Computed values

Mo2Ni2Si3Ge in P4mm by WC -> unit-cell volume 103.6 Å³, number of atoms in the cell 8, volume per atom 12.94 Å³
TlAg16Al15Te8S24 in P1 by r2SCANh -> unit-cell volume 1508 Å³, number of formula units Z 1
CaKSbS4 in P2_1/m by r2SCAN+rVV10 -> unit-cell volume (14 atoms) 381.8 Å³
TiLuN2 in R-3m by HSE06 -> unit-cell volume (hexagonal axes) 133.2 Å³, number of formula units Z 3
Ga4MnO8 in C2/m by r2SCAN+U -> unit-cell volume (Z = 2) 282.4 Å³
TaNbMo8 in Cmmm by r²SCAN -> unit-cell volume 321.5 Å³, number of formula units Z 2
Sn2Al2SrLi2 in R-3m by r²SCAN -> unit-cell volume (hexagonal axes, Z = 3) 484.3 Å³
ordered Mg0.5Zn0.5O in Cm by PBE -> unit-cell volume (24 atoms) 294.3 Å³
Zr2LaNaO6 in Pmn2_1 by PBEsol -> unit-cell volume (20 atoms) 265.9 Å³
Ba2GaSnAs in P21/m by GAM -> unit-cell volume 389.6 Å³, number of formula units Z 2
TaCrSiO6 in P4_2nm by r2SCAN+U -> unit-cell volume (18 atoms) 176.0 Å³
CoYB2O6 in P2_1/c by r2SCAN+U -> unit-cell volume 354.8 Å³, number of atoms in the cell 40, volume per atom 8.870 Å³